Calculated properties

DFT-r2SCAN run on lithium aluminum chloride (LiAlCl4) (Pmn21, #31) finished: ρ_calc = 1.86 g/cm3, decomposition energy (negative if stable) = -29 meV per atom, E_coh per atom = 3.63 eV atom⁻¹
DFT-r2SCAN run on LiCaF3 (R3c, #161) finished: ρ_calc = 3.02 g/cm3, decomposition energy (negative if stable) = 78 meV per atom, E_coh per atom = 5.00 eV atom⁻¹
r2SCAN+U run on ferric molybdate (Fe2Mo3O12) (Pm, #6) finished: ρ_calc = 2.89 g/cm3
DFT (LDA) run on K2HgSiO4 (C2, #5) finished: ρ_calc = 5.20 g/cm3